## Bi1 Mg2 Sb1 Sr1 (space group P3m1, No. 156)
GGA-PBEsol results
standard entropy at 298.15 K: 198.90 J/(mol K)

## Al3 As1 Sb2 (space group P3m1, No. 156)
GGA-PBEsol results
standard entropy at 298.15 K: 190.68 J/(mol K)

## Ge1 Si5 (space group P3m1, No. 156)
GGA-PBEsol results
standard entropy at 298.15 K: 130.02 J/(mol K)

## In2Te5 (space group I4/m)
GGA-PBEsol results
standard entropy at 298.15 K: 336.84 J/(mol K)

## Al2 Rh1 Ru1 (space group P4/mmm, No. 123)
GGA-PBEsol results
standard entropy at 298.15 K: 97.60 J/(mol K)

## Mg1 N2 Si1 (space group P3m1, No. 156)
PET-OMAD-S (machine-learned potential) results
standard entropy at 298.15 K: 48.00 J/(mol K)

## trigonal BaSi$_2$ (space group P$\bar{3}$m1, No. 164), at 1 GPa
r²SCAN results
standard entropy at 298.15 K: 93.63 J/(mol K)

## As2 Mg1 O6 (space group P$\bar{3}$1m, No. 162)
r²SCAN results
standard entropy at 298.15 K: 119.43 J/(mol K)

## CaO (space group P63/mmc)
LDA results
standard entropy at 298.15 K: 38.68 J/(mol K)
experiment: CaO (rock-salt, Fm-3m): standard entropy 40 J/(mol K) (298 K)

## Al2 C1 S1 (space group P$\bar{4}$m2, No. 115)
r²SCAN results
standard entropy at 298.15 K: 62.48 J/(mol K)

## O2 Sc2 Te1 (space group P$\bar{3}$m1, No. 164)
PET-OMAD-S (machine-learned potential) results
standard entropy at 298.15 K: 118.95 J/(mol K)

## In1 Lu1 N2 (space group I4$_1$/amd, No. 141)
PET-OMAD-S (machine-learned potential) results
standard entropy at 298.15 K: 96.48 J/(mol K)

## Ga3As2Sb (space group P3m1)
PET-OMAD-S (machine-learned potential) results
standard entropy at 298.15 K: 213.48 J/(mol K)

## BaO (space group P63/mmc)
GGA-PBEsol results
standard entropy at 298.15 K: 69.40 J/(mol K)
experiment: BaO (Fm-3m): standard entropy 70.4 J/(mol K) (298 K)

## P1 Sc2 Se1 (space group P4/mmm, No. 123)
r²SCAN results
standard entropy at 298.15 K: 111.00 J/(mol K)

## Ca1 Hf1 N2 (space group R$\bar{3}$m, No. 166)
GGA-PBEsol results
standard entropy at 298.15 K: 77.32 J/(mol K)

## Mg2SeTe (space group P3m1)
PET-OMAD-S (machine-learned potential) results
standard entropy at 298.15 K: 148.40 J/(mol K)

## Ba1 Ca2 Sb2 (space group P$\bar{3}$m1, No. 164)
PET-OMAD-S (machine-learned potential) results
standard entropy at 298.15 K: 217.80 J/(mol K)

## Cd2 Mg1 S3 (space group P$\bar{3}$m1, No. 164)
GGA-PBEsol results
standard entropy at 298.15 K: 204.42 J/(mol K)

## Ge1 Si1 V1 (space group I4mm, No. 107)
GGA-PBEsol results
standard entropy at 298.15 K: 72.33 J/(mol K)

## Al1 In1 N2 (space group P3m1, No. 156)
GGA-PBEsol results
standard entropy at 298.15 K: 67.68 J/(mol K)

## hcp Sr
PET-OMAD-S (machine-learned potential) results
standard entropy at 298.15 K: 54.23 J/(mol K)
experiment: Sr (fcc, Fm-3m): standard entropy 12.5 cal/(mol K)

## NbAl (space group P63/mmc)
GGA-PBEsol results
standard entropy at 298.15 K: 56.80 J/(mol K)

## N2 Sr1 Zr1 (space group R$\bar{3}$m, No. 166)
PET-OMAD-S (machine-learned potential) results
standard entropy at 298.15 K: 88.32 J/(mol K)

## CuNbAl2 (space group P4/mmm)
PET-OMAD-S (machine-learned potential) results
standard entropy at 298.15 K: 108.36 J/(mol K)

## Zr2CN4 (space group P-3m1)
r²SCAN results
standard entropy at 298.15 K: 116.55 J/(mol K)

## Al1 Ta1 (space group P$\bar{6}$m2, No. 187)
LDA results
standard entropy at 298.15 K: 60.90 J/(mol K)

## L11 PtPd (space group R$\bar{3}$m, No. 166)
GGA-PBEsol results
standard entropy at 298.15 K: 76.20 J/(mol K)

## Al2 Rh1 Ti1 (space group P$\bar{6}$m2, No. 187)
GGA-PBEsol results
standard entropy at 298.15 K: 106.92 J/(mol K)

## B1 Mg3 N3 (space group P4/mmm, No. 123), at 5 GPa
PET-OMAD-S (machine-learned potential) results
standard entropy at 298.15 K: 99.96 J/(mol K)

## Sc4YN5 (space group I4/m)
r²SCAN results
standard entropy at 298.15 K: 166.4 J/(mol K)

## Mg$_2$Ni$_3$Si Laves phase
GGA-PBEsol results
standard entropy at 298.15 K: 154.62 J/(mol K)